Compound  Space group  Theory  Perceptual lightness L*  a* value  Colour coordinate b*  CIE 1976 a,b chroma
NiIr2Se4  Fd-3m  DFT (r2SCAN)  72  -4  -4  6
hexagonal SnAl$_5$Ca$_5$  P-6m2, no. 187  DFT (r2SCAN)  80  -3  2  4
SrAuIn5  P4/mmm  DFT (r2SCAN)  88  1  3  3
orthorhombic Mn$_4$V$_3$Nb  Pmmm, no. 47  DFT (r2SCAN)  75  2  -2  3
PdHg  P213  DFT (r2SCAN)  77  3  6  6
monoclinic Zr$_3$Y$_2$Si$_4$  P2$_1$/c, no. 14  DFT (r2SCAN)  72  1  3  3
tetragonal Zr$_2$GeSiSe$_2$  P-4m2, no. 115  DFT (r2SCAN)  72  -2  0.00  2
cubic indium  Im-3m, no. 229  DFT (r2SCAN)  97  0.00  0.00  0.00
tetragonal RuMgLa$_2$Ca  P4/mmm, no. 123  DFT (r2SCAN)  78  4  8  9
tetragonal CuSc$_2$Ge$_2$  P4/mbm, no. 127  DFT (r2SCAN)  74  -2  2  3
cubic Ir$_4$YSr  F-43m, no. 216  DFT (r2SCAN)  87  -1  5  5
Y2CuGaGe2  Pmm2  DFT (r2SCAN)  75  2  6  7
CaSc2Pd9  P4/mmm  DFT (r2SCAN)  80  -7  -5  9
ScHfCoCu  F-43m  DFT (r2SCAN)  75  3  12  12
orthorhombic Co$_2$CaB$_6$  Immm, no. 71  DFT (r2SCAN)  74  1  9  10
Pt4CuZnAl2  R-3m  DFT (r2SCAN)  77  1  8  8
tetragonal Al$_4$ZnPd  I4$_1$/amd, no. 141  DFT (r2SCAN)  71  3  -17  18
tetragonal Ag$_3$PdY$_4$  P4/mmm, no. 123  DFT (r2SCAN)  70  6  10  12
orthorhombic Sn$_2$Rh$_8$Ti  Immm, no. 71  DFT (r2SCAN)  84  2  -1  2
La2Ir2Cu  Immm  DFT (r2SCAN)  75  2  0.00  2
orthorhombic U$_2$CeO$_6$  Immm, no. 71  r²SCAN+U  45  1  -3  3
tetragonal IrRu$_3$La$_2$Ge$_4$  P-4m2, no. 115  DFT (r2SCAN)  73  -3  6  6
rhombohedral Sb$_2$Po$_2$S  R-3m, no. 166  r²SCAN+rVV10  86  -2  -1  2
tetragonal GaTaRh$_2$  I4/mmm, no. 139  DFT (r2SCAN)  77  -1  -1  2
tetragonal GaZn$_3$Cu$_4$Ca$_2$  P-4m2, no. 115  DFT (r2SCAN)  92  -2  8  8
Y2Pd2Sn  P4/mbm  DFT (r2SCAN)  75  1  0.00  2
orthorhombic W$_3$Ta$_{13}$  Amm2, no. 38  DFT (r2SCAN)  73  1  -1  2
rhombohedral PdCo$_3$Cu$_2$Se$_8$  R3m, no. 160  DFT (r2SCAN)  77  -2  5  6
cubic Mn$_3$S$_4$  Fd-3m, no. 227  DFT (r2SCAN)  59  -6  -6  9
orthorhombic Ir$_5$La$_2$Si$_4$  Fmmm, no. 69  DFT (r2SCAN)  75  0.00  6  6
rhombohedral ScY$_3$La$_4$Se$_8$  R-3m, no. 166  r²SCAN+rVV10  66  5  33  33
Ba3Ge2Bi2  Immm  r²SCAN+rVV10  65  3  -5  6